Compound & Symmetry & Method & Unit cell volume (16 atoms) [Å³] & Volume per atom [Å³] \\
\hline
Ag3PS4 & I-42m & PBEsol & 333.1 & 20.82 \\